TiCrS₃ (#148) by r2SCAN meta-GGA -> chromium electric field gradient (V_zz) -0.01 ×10²¹ V/m², titanium electric field gradient (V_zz) 0.40 ×10²¹ V/m², titanium electric field gradient (EFG) asymmetry parameter 0.00, unsigned quadrupole coupling constant (QCC) of Ti 2.40 MHz, highest-frequency Ti NQR line 0.515 MHz, sulfur electric field gradient (V_zz) -4.58 ×10²¹ V/m²
ZnPt₃Y₂Ge₄ (#115) by r2SCAN meta-GGA -> yttrium electric field gradient (V_zz) 4.28 ×10²¹ V/m², yttrium electric field gradient (EFG) asymmetry parameter 0.08, zinc electric field gradient (V_zz) -2.12 ×10²¹ V/m², zinc electric field gradient (EFG) asymmetry parameter 0.00, unsigned quadrupole coupling constant (QCC) of Zn 6.25 MHz, highest-frequency Zn NQR line 1.87 MHz
FeMgBa₂O₆ (#225) by r²SCAN+U -> barium electric field gradient (V_zz) 0.00 ×10²¹ V/m², magnesium electric field gradient (V_zz) 0.00 ×10²¹ V/m², iron electric field gradient (V_zz) 0.00 ×10²¹ V/m², oxygen electric field gradient (V_zz) 8.68 ×10²¹ V/m², oxygen electric field gradient (EFG) asymmetry parameter 0.00, unsigned quadrupole coupling constant (QCC) of O 5.37 MHz
CrTaP (#189) by r2SCAN meta-GGA -> tantalum electric field gradient (V_zz) -13.1 ×10²¹ V/m², tantalum electric field gradient (EFG) asymmetry parameter 0.58, unsigned quadrupole coupling constant (QCC) of Ta 1002 MHz, highest-frequency Ta NQR line 207 MHz, chromium electric field gradient (V_zz) -1.01 ×10²¹ V/m², chromium electric field gradient (EFG) asymmetry parameter 0.29
La₂PbBr₂ (#166) by r²SCAN+rVV10 -> lead electric field gradient (V_zz) -2.27 ×10²¹ V/m², lead electric field gradient (EFG) asymmetry parameter 0.00, lanthanum electric field gradient (V_zz) 3.48 ×10²¹ V/m², lanthanum electric field gradient (EFG) asymmetry parameter 0.00, unsigned quadrupole coupling constant (QCC) of La 17.3 MHz, highest-frequency La NQR line 3.72 MHz
V₂CaBa₂Si₄O₁₄ (#1) by r²SCAN+U -> calcium electric field gradient (V_zz) -4.17 ×10²¹ V/m², calcium electric field gradient (EFG) asymmetry parameter 0.84, unsigned quadrupole coupling constant (QCC) of Ca 4.11 MHz, highest-frequency Ca NQR line 0.814 MHz
ordered PtGe₀.₇₅Si₀.₂₅ (#6) by r2SCAN meta-GGA -> silicon electric field gradient (V_zz) -3.20 ×10²¹ V/m², silicon electric field gradient (EFG) asymmetry parameter 0.96
K4Cd2PbSn (Amm2) by r2SCAN meta-GGA -> cadmium electric field gradient (V_zz) -23.3 ×10²¹ V/m², cadmium electric field gradient (EFG) asymmetry parameter 0.19, lead electric field gradient (V_zz) 14.9 ×10²¹ V/m², lead electric field gradient (EFG) asymmetry parameter 0.96, tin electric field gradient (V_zz) -5.06 ×10²¹ V/m², tin electric field gradient (EFG) asymmetry parameter 0.75
GaAgSr (#194) by r2SCAN meta-GGA -> gallium electric field gradient (V_zz) 11.0 ×10²¹ V/m², gallium electric field gradient (EFG) asymmetry parameter 0.00, unsigned quadrupole coupling constant (QCC) of Ga 45.7 MHz, highest-frequency Ga NQR line 22.8 MHz
Y₂BaSe₃ (#164) by r²SCAN+rVV10 -> barium electric field gradient (V_zz) -7.72 ×10²¹ V/m², barium electric field gradient (EFG) asymmetry parameter 0.00, unsigned quadrupole coupling constant (QCC) of Ba 44.1 MHz, highest-frequency Ba NQR line 22.0 MHz, yttrium electric field gradient (V_zz) 0.47 ×10²¹ V/m², yttrium electric field gradient (EFG) asymmetry parameter 0.00
Na2PdSnF8 (P-1) by r2SCAN meta-GGA -> sodium electric field gradient (V_zz) -0.57 ×10²¹ V/m², sodium electric field gradient (EFG) asymmetry parameter 0.68, unsigned quadrupole coupling constant (QCC) of Na 1.44 MHz, highest-frequency Na NQR line 0.776 MHz, tin electric field gradient (V_zz) 14.0 ×10²¹ V/m², tin electric field gradient (EFG) asymmetry parameter 0.35
AlCu₂YSr₂O₇ (#46) by r²SCAN+U -> strontium electric field gradient (V_zz) 2.93 ×10²¹ V/m², strontium electric field gradient (EFG) asymmetry parameter 0.52, unsigned quadrupole coupling constant (QCC) of Sr 21.6 MHz, highest-frequency Sr NQR line 3.52 MHz, yttrium electric field gradient (V_zz) -3.13 ×10²¹ V/m², yttrium electric field gradient (EFG) asymmetry parameter 0.10
Th₂MnN₄ (#139) by r2SCAN meta-GGA -> manganese electric field gradient (V_zz) 7.04 ×10²¹ V/m², manganese electric field gradient (EFG) asymmetry parameter 0.03, unsigned quadrupole coupling constant (QCC) of Mn 56.2 MHz, highest-frequency Mn NQR line 16.9 MHz, thorium electric field gradient (V_zz) -24.7 ×10²¹ V/m², thorium electric field gradient (EFG) asymmetry parameter 0.02
U2VS6 (P21/c) by r2SCAN meta-GGA -> vanadium electric field gradient (V_zz) 4.62 ×10²¹ V/m², vanadium electric field gradient (EFG) asymmetry parameter 0.89, unsigned quadrupole coupling constant (QCC) of V 5.81 MHz, highest-frequency V NQR line 1.14 MHz
ordered CdTe₀.₂₅Se₀.₇₅ (#215) by r²SCAN+rVV10 -> cadmium electric field gradient (V_zz) 0.47 ×10²¹ V/m², cadmium electric field gradient (EFG) asymmetry parameter 0.00, tellurium electric field gradient (V_zz) 0.00 ×10²¹ V/m², selenium electric field gradient (V_zz) 4.71 ×10²¹ V/m², selenium electric field gradient (EFG) asymmetry parameter 0.00
Ga₂Fe₇Y₃ (#166) by r2SCAN meta-GGA -> gallium electric field gradient (V_zz) -8.03 ×10²¹ V/m², gallium electric field gradient (EFG) asymmetry parameter 0.00, unsigned quadrupole coupling constant (QCC) of Ga 33.2 MHz, highest-frequency Ga NQR line 16.6 MHz
In₂PbRb₂O₆ (#12) by r2SCAN meta-GGA -> indium electric field gradient (V_zz) 7.27 ×10²¹ V/m², indium electric field gradient (EFG) asymmetry parameter 0.09, unsigned quadrupole coupling constant (QCC) of In 136 MHz, highest-frequency In NQR line 22.6 MHz
Pt₈DyP₂ (#12) by r2SCAN meta-GGA -> phosphorus electric field gradient (V_zz) -3.26 ×10²¹ V/m², phosphorus electric field gradient (EFG) asymmetry parameter 0.60
TlRb₂AsF₆ (#146) by r2SCAN meta-GGA -> thallium electric field gradient (V_zz) -10.8 ×10²¹ V/m², thallium electric field gradient (EFG) asymmetry parameter 0.00, arsenic electric field gradient (V_zz) -20.6 ×10²¹ V/m², arsenic electric field gradient (EFG) asymmetry parameter 0.00, unsigned quadrupole coupling constant (QCC) of As 155 MHz, highest-frequency As NQR line 77.5 MHz
La₃PN₅ (#140) by r2SCAN meta-GGA -> phosphorus electric field gradient (V_zz) -1.23 ×10²¹ V/m², phosphorus electric field gradient (EFG) asymmetry parameter 0.00
Hf₅InS₈ (#12) by r2SCAN meta-GGA -> indium electric field gradient (V_zz) -9.70 ×10²¹ V/m², indium electric field gradient (EFG) asymmetry parameter 0.26, unsigned quadrupole coupling constant (QCC) of In 181 MHz, highest-frequency In NQR line 30.0 MHz
In₃Ba (#194) by r2SCAN meta-GGA -> barium electric field gradient (V_zz) -2.38 ×10²¹ V/m², barium electric field gradient (EFG) asymmetry parameter 0.00, unsigned quadrupole coupling constant (QCC) of Ba 13.6 MHz, highest-frequency Ba NQR line 6.79 MHz, indium electric field gradient (V_zz) 0.99 ×10²¹ V/m², indium electric field gradient (EFG) asymmetry parameter 0.92
TaSrON₂ (#12) by r2SCAN meta-GGA -> strontium electric field gradient (V_zz) 7.74 ×10²¹ V/m², strontium electric field gradient (EFG) asymmetry parameter 0.11, unsigned quadrupole coupling constant (QCC) of Sr 57.1 MHz, highest-frequency Sr NQR line 9.51 MHz, tantalum electric field gradient (V_zz) -16.6 ×10²¹ V/m², tantalum electric field gradient (EFG) asymmetry parameter 0.57
SnGaLa₂ (#38) by r2SCAN meta-GGA -> gallium electric field gradient (V_zz) -5.65 ×10²¹ V/m², gallium electric field gradient (EFG) asymmetry parameter 0.72, unsigned quadrupole coupling constant (QCC) of Ga 23.4 MHz, highest-frequency Ga NQR line 12.6 MHz, tin electric field gradient (V_zz) -10.1 ×10²¹ V/m², tin electric field gradient (EFG) asymmetry parameter 0.75
Mg3Rh2Ag3 (P-62m) by r2SCAN meta-GGA -> silver electric field gradient (V_zz) 6.13 ×10²¹ V/m², silver electric field gradient (EFG) asymmetry parameter 0.31
Hf₂CP (#194) by r2SCAN meta-GGA -> hafnium electric field gradient (V_zz) -4.71 ×10²¹ V/m², hafnium electric field gradient (EFG) asymmetry parameter 0.00, unsigned quadrupole coupling constant (QCC) of Hf 384 MHz, highest-frequency Hf NQR line 82.2 MHz, carbon electric field gradient (V_zz) 0.25 ×10²¹ V/m², carbon electric field gradient (EFG) asymmetry parameter 0.00
Au₃Ca₂Sb (#69) by r2SCAN meta-GGA -> antimony electric field gradient (V_zz) -16.5 ×10²¹ V/m², antimony electric field gradient (EFG) asymmetry parameter 0.08, unsigned quadrupole coupling constant (QCC) of Sb 217 MHz, highest-frequency Sb NQR line 65.1 MHz
RhFe₂Si (#99) by r2SCAN meta-GGA -> rhodium electric field gradient (V_zz) -2.39 ×10²¹ V/m², rhodium electric field gradient (EFG) asymmetry parameter 0.00, silicon electric field gradient (V_zz) -1.57 ×10²¹ V/m², silicon electric field gradient (EFG) asymmetry parameter 0.00
defect chalcopyrite In₂ZnTe₄ by r²SCAN+rVV10 -> zinc electric field gradient (V_zz) -0.35 ×10²¹ V/m², zinc electric field gradient (EFG) asymmetry parameter 0.00, unsigned quadrupole coupling constant (QCC) of Zn 1.03 MHz, highest-frequency Zn NQR line 0.308 MHz, tellurium electric field gradient (V_zz) -27.2 ×10²¹ V/m², tellurium electric field gradient (EFG) asymmetry parameter 0.40
ZnCuYLa (#99) by r2SCAN meta-GGA -> copper electric field gradient (V_zz) -0.56 ×10²¹ V/m², copper electric field gradient (EFG) asymmetry parameter 0.00, unsigned quadrupole coupling constant (QCC) of Cu 2.96 MHz, highest-frequency Cu NQR line 1.48 MHz, zinc electric field gradient (V_zz) -0.98 ×10²¹ V/m², zinc electric field gradient (EFG) asymmetry parameter 0.00
NiNb₄Si (#124) by r2SCAN meta-GGA -> niobium electric field gradient (V_zz) 4.36 ×10²¹ V/m², niobium electric field gradient (EFG) asymmetry parameter 0.08, unsigned quadrupole coupling constant (QCC) of Nb 33.8 MHz, highest-frequency Nb NQR line 5.62 MHz, nickel electric field gradient (V_zz) 3.05 ×10²¹ V/m², nickel electric field gradient (EFG) asymmetry parameter 0.00
Ba₆P₂N (#14) by r²SCAN+rVV10 -> phosphorus electric field gradient (V_zz) -1.77 ×10²¹ V/m², phosphorus electric field gradient (EFG) asymmetry parameter 0.95, nitrogen electric field gradient (V_zz) 1.19 ×10²¹ V/m², nitrogen electric field gradient (EFG) asymmetry parameter 0.97, unsigned quadrupole coupling constant (QCC) of N 0.586 MHz, highest-frequency N NQR line 0.581 MHz